r2SCAN with spin–orbit coupling gives C10H6Cl6N2Zn [P-4b2, tetragonal] a valence spin splitting of 0.00 meV and a conduction spin splitting of 0.00 meV. DFT-r2SCAN predicts that InAl2N3 [P3m1, trigonal] (uniaxial strain ∥ [0001]: -2%) has a mean transverse strain of 0.437 %. r2SCAN+rVV10 gives USe2Cl [Cmcm, orthorhombic] a volume of 25 Å³ per atom. HSE06 with spin–orbit coupling gives holes in In3AlO6 [R-3, rhombohedral] a Seebeck coefficient at 600 K (doping 1e+18 per cm³) of 813 μV/K, a Seebeck coefficient at 600 K (doping 1e+19 per cm³) of 614 μV/K, a Seebeck coefficient at 600 K (doping 1e+20 per cm³) of 416 μV/K and a Seebeck coefficient at 600 K (doping 1e+21 per cm³) of 217 μV/K. Stillinger-Weber (force field) gives Cd3Hg3S4Se2 [P1] (1 + 1 superlattice) a volume of 26 Å³ per atom. DFT-r2SCAN predicts that Sr5Pd2In [I4/mcm] has an interband ε2 (3 eV) of 5.1 and an interband ε2 (5 eV) of 3.0. r2SCAN+U gives Sr2La2CuMnO8 [Pmmm, orthorhombic] a states at the Fermi level of 0.060 per eV per atom. DFT-r2SCAN gives GeS2 (germanium disulphide) [P42/nmc, tetragonal] a magnetic moment of 0.0 μB per atom. r2SCAN+U predicts that double perovskite Ca2CrTaO6 has an elastic constant (C44) of 111 GPa, an elastic constant (C55) of 97.2 GPa, an elastic constant (C66) of 119 GPa, an elastic constant (C15) of 0.4 GPa, an elastic constant (C25) of -3.0 GPa and an elastic constant (C35) of 7.3 GPa. r2SCAN+rVV10 gives Cs2SnSbH [P21/m, monoclinic] an electron mass (along b) of 0.10 m_e, an electron mass (at 2° from c) of 0.63 m_e and an electron mass (at 2° from the normal to the bc plane) of 1.4 m_e. DFT-r2SCAN predicts that the (100) surface of Nb3S5 [P1] (ending in S over NbS, S, S, Nb and Nb) has a work function of 5.0 eV. DFT-r2SCAN gives LaAl4Am3O12 [C2, monoclinic] an energy above hull of 15 meV/atom, a cohesive energy of 6.34 eV/atom, a density of 9.10 g/cm³ and a formation energy with spin-orbit coupling of -3.391 eV/atom. DFT-r2SCAN predicts that La3AgAl3Ge2 [P-62m, hexagonal] has a shear modulus of 25.6 GPa, a Young's modulus of 68.5 GPa, a Poisson ratio of 0.34, a density of 5.93 g/cm³, a hydrostatic bulk modulus of 69.9 GPa and a universal anisotropy index of 7.9. DFT-r2SCAN predicts that WCrPt6 [P4/mmm, tetragonal] has a unscreened plasma energy of free electrons of 3.51 eV, a least unscreened plasma energy over polarisations of 2.56 eV, a sunlight absorbed by an opaque piece of 35 %, a daylight through a 10 nm film of 13 %, a width of hyperbolic range of 0.00 eV and a mean interband ε2 from 800 to 2500 nm of 62. DFT-r2SCAN predicts that Al4TiO8 [C2/m, monoclinic] has a highest phonon frequency of 928 cm-1, a highest longitudinal phonon frequency at gamma of 928 cm-1, a mean phonon frequency of 475 cm-1, a Debye temperature of the mean phonon frequency of 911 K, a widest phonon gap of 0 cm-1 and a zero point energy of 88.3 meV/atom. r2SCAN+rVV10 gives PtRhS4 [C2/m] a states at the Fermi level per eV per atom of its element (Pt 5d) of 0.11, a states at the Fermi level per eV per atom of its element (Rh 4d) of 0.37 and a states at the Fermi level per eV per atom of its element (S 3p) of 0.26.